First-principles data

NaLa(CO3)2 (space group Pmc2_1, #26), (001) surface plane
functional: r2SCAN+rVV10
surface energy: 0.8 J/m²

Ag2TiIn (space group Fm-3m, #225), (100) surface plane
functional: DFT (r2SCAN)
surface energy: 1.3 J/m²

Ni5Cu (space group P-6m2, #187), (11-20) surface plane, 7.4 Å slab
functional: PET-OMat-S (machine-learned potential)
surface energy: 2.3 J/m²

NaBa16Ag7Sc8O32 (space group I4/mmm, #139), (100) surface plane
functional: DFT (r2SCAN)
surface energy: 1.0 J/m²

PbCu2CdTe3S (space group Cm, #8), (021) surface plane
functional: r2SCAN+rVV10
surface energy: 0.4 J/m²

Ba2BiInSe5 (space group Cmc21), (010) surface, ending in Se over Se
functional: r2SCAN+rVV10
surface energy: 0.6 J/m²

ZnTiN2 (space group Pna21), (210) surface
functional: DFT (r2SCAN)
surface energy: 1.8 J/m²

MgAu2 (space group Cmcm, #63), (131) surface plane, MgAu2 termination above MgAu2
functional: DFT (r2SCAN)
surface energy: 0.9 J/m²